KBaPdTaO6 (F-43m); r2SCAN+rVV10, harmonic, at constant volume; harmonic heat capacity at 298 K by r2SCAN 199 J/(mol K)
Sc9W11Ge4Si12 (Pm), element: Ge; r2SCAN, harmonic, at constant volume; harmonic heat capacity at 298 K by r2SCAN 792 J/(mol K)
L12 Ni3Ge; r2SCAN, harmonic, at constant volume; harmonic heat capacity at 298 K by r2SCAN 92.4 J/(mol K)
MgSe2 (Pnnm); r2SCAN+rVV10, harmonic, at constant volume; harmonic heat capacity at 298 K by r2SCAN 69.9 J/(mol K)
MoO2F (P3121); r2SCAN+rVV10, harmonic, at constant volume; harmonic heat capacity at 298 K by r2SCAN 75.6 J/(mol K)
Zr2MoIn (P4/mmm); r2SCAN, harmonic, at constant volume; harmonic heat capacity at 298 K by r2SCAN 95.2 J/(mol K)
Y2Bi4O8Te (P4/mmm); r2SCAN+rVV10, harmonic, at constant volume; harmonic heat capacity at 298 K by r2SCAN 318 J/(mol K)
Y3InS2 (P63/mmc), element: In, at: M; r2SCAN, harmonic, at constant volume; harmonic heat capacity at 298 K by r2SCAN 139.8 J/(mol K)
NaIn3As2Se2 (P-4m2); r2SCAN+rVV10, harmonic, at constant volume; harmonic heat capacity at 298 K by r2SCAN 190.4 J/(mol K)
CaGaC3 (R-3m); r2SCAN, harmonic, at constant volume; harmonic heat capacity at 298 K by r2SCAN 75.0 J/(mol K)
NbB6 (R-3m); r2SCAN, harmonic, at constant volume; harmonic heat capacity at 298 K by r2SCAN 95.2 J/(mol K)
MnNi3Ge2 (P63/mmc); r2SCAN, harmonic, at constant volume; harmonic heat capacity at 298 K by r2SCAN 140.4 J/(mol K)